Calculated properties

| formula | symmetry | method | result |
|---|---|---|---|
| ordered AlP₀.₅As₀.₅ | No. 115 | DFT (PBEsol) | unit cell volume (4 atoms) 86.49 Å³ |
| HfSnSi2CGe3 | Cm | HSE06 hybrid DFT | unit cell volume (16 atoms) 321.5 Å³ |
| Pd₈MgSb₂ | No. 71 | r2SCAN meta-GGA | unit cell volume 364.8 Å³; number of formula units Z 2; volume per atom 16.58 Å³ |
| AlGaCdSe₄ | No. 82 | r2SCAN+rVV10 | unit cell volume (14 atoms) 356.9 Å³ |
| SnSrK₂Se₄ | No. 121 | r2SCAN+rVV10 | unit cell volume (Z = 2) 470.4 Å³ |
| CrNiP | No. 189 | DFT (PBEsol) | unit cell volume (Z = 3) 101.3 Å³; volume per atom 11.26 Å³ |
| Mo₄Se₃Te₅ | No. 6 | PBE+D3(BJ) | unit cell volume 270.5 Å³; number of formula units Z 1 |
| As2TaNbO8 | Pm | DFT (PBEsol) | unit cell volume 152.1 Å³; number of formula units Z 1 |
| Ag₃TiS₄ | No. 215 | MACE-MPA-0 (machine-learned potential) | unit cell volume (8 atoms) 225.3 Å³ |
| Rh₂Ho | No. 227 | DFT-LDA | unit cell volume 396.5 Å³; number of atoms in the cell 24 |
| Sn₄CuSr₂₃O₃₂ | No. 10 | r2SCANh | unit cell volume (Z = 1) 1021 Å³; volume per atom 17.01 Å³ |
| hexagonal MnPtGa | P63/mmc | r2SCAN meta-GGA | unit cell volume (Z = 2) 90.36 Å³ |
| In₄NAs₂Sb | No. 156 | DFT (PBEsol) | unit cell volume (8 atoms) 209.3 Å³; volume per atom 26.16 Å³ |
| InZn₁₆Zr₂ | No. 160 | r2SCAN meta-GGA | unit cell volume (hexagonal axes, 57 atoms) 864.7 Å³ |
| CdAgF₄ | No. 140 | r2SCAN meta-GGA | unit cell volume 320.4 Å³; number of atoms in the cell 24 |
| zinc-blende aluminium antimonide | - | r2SCAN meta-GGA | unit cell volume (8 atoms) 235.0 Å³; volume per atom 29.37 Å³ |